DFT results

- IrCu3 [P63/mmc]: DFT-LDA unit cell volume (Z = 2) 94.75 Å³